We ran HSE06 on Cs3PdBi (Cmcm) and found that its computed minimum vertical gap between the valence and conduction bands is 0.20 eV.
When CsNaFe2O4 (R-3) is calculated with r2SCAN+U, the computed minimum vertical gap between the valence and conduction bands is 3.64 eV.
We ran HSE06 on K2CaBeF6 (Fm-3m) and found that its computed minimum vertical gap between the valence and conduction bands is 9.61 eV.
We ran HSEsol on TmAgSn2Te4 (Cmmm) (remark: 4f levels left out) and found that its computed minimum vertical gap between the valence and conduction bands is 0.39 eV.
When Ag2MgCl4 (Cmmm) is calculated with HSE06, the computed minimum vertical gap between the valence and conduction bands is 3.04 eV.
When RbLiO (Pnma) is calculated with HSE06, the computed minimum vertical gap between the valence and conduction bands is 3.91 eV.
We ran HSE06 on Ga4B9N9S4 (P3m1) and found that its computed minimum vertical gap between the valence and conduction bands is 2.64 eV.
When layered LiRhO2 (R-3m) is calculated with r2SCAN, the computed minimum vertical gap between the valence and conduction bands is 1.88 eV.
We ran r2SCAN+rVV10 on Li2BaCaH6 (P4/mmm) and found that its computed minimum vertical gap between the valence and conduction bands is 2.31 eV.
When Rb3NbS4 (Pnma) is calculated with HSE06, the computed minimum vertical gap between the valence and conduction bands is 3.42 eV.
When LiNiFeF6 (P42nm) is calculated with r2SCAN+U, the computed minimum vertical gap between the valence and conduction bands is 3.56 eV.
When KAlTe2 (I-42d) is calculated with r2SCAN, the computed minimum vertical gap between the valence and conduction bands is 2.74 eV.
We ran HSE06 on RbF3 (R-3m) and found that its computed minimum vertical gap between the valence and conduction bands is 4.67 eV and its calculated density is 2.37 g/cc.
We ran r2SCANh on Cs2Hf4O9 (C2/m) and found that its computed minimum vertical gap between the valence and conduction bands is 5.99 eV, its computed band gap with SOC is 5.75 eV, its calculated density is 8.26 g/cc and its formation energy ΔEcp relative to the most competing phases is 49 meV atom⁻¹.
We ran r2SCAN+D4 on alpha-ZrNBr and found that its computed minimum vertical gap between the valence and conduction bands is 2.22 eV.
Experiment gives RbCaF3 (perovskite, Pm-3m) a band gap of 10.8 eV (impurity luminescence excitation spectrum). We ran HSE06 on RbCaF3 (I4/mcm) and found that its computed minimum vertical gap between the valence and conduction bands is 8.79 eV.
When RbCu2As (I41/amd) is calculated with HSE06, the computed minimum vertical gap between the valence and conduction bands is 1.84 eV and the calculated density is 4.22 g/cc.
When PdCl3 (P3112) is calculated with HSE06, the computed minimum vertical gap between the valence and conduction bands is 1.49 eV.
When Cs4EuSi2Te6 (P-31m) is calculated with PBE, the computed minimum vertical gap between the valence and conduction bands is 0.18 eV.
We ran HSE06 on MgZnSn2O6 (R3) and found that its computed minimum vertical gap between the valence and conduction bands is 3.80 eV, its calculated density is 6.30 g/cc and its formation energy ΔEcp relative to the most competing phases is 36 meV atom⁻¹.
When KInCr2F6 (I422) is calculated with r2SCAN+U, the computed minimum vertical gap between the valence and conduction bands is 2.12 eV.
When CsAg2GaF6 (R3) is calculated with HSE06, the computed minimum vertical gap between the valence and conduction bands is 3.69 eV.
When Sn2SiSF6 (P1) is calculated with HSE06, the computed minimum vertical gap between the valence and conduction bands is 3.59 eV.
When PtAc6I10 (P-1) is calculated with HSE06, the computed minimum vertical gap between the valence and conduction bands is 0.70 eV.